First-principles data

formula; symmetry; case; theory; Seebeck coefficient α for a doping density of 1e+18/cm³ at room temperature [uV/K]; Seebeck coefficient α for a doping density of 1e+19/cm³ at room temperature [uV/K]; Seebeck coefficient α for a doping density of 1e+20/cm³ at room temperature [uV/K]; Seebeck coefficient α for a doping density of 1e+21/cm³ at room temperature [uV/K]
Ag2ZnO4; I41/a; p-type carriers; HSE06 with spin–orbit coupling; 734; 536; 339; 148